Computed values

Q: What does DFT-r2SCAN give for GaSnO(BO3) in Pnma?
A: The shear modulus is 54.3 GPa, the Young's modulus E is 135 GPa, the Poisson's ratio (μ) is 0.25, the D_calc is 5.17 g cm⁻³, the bulk modulus −V(∂P/∂V) is 82.5 GPa and the universal anisotropy factor A_U is 1.6.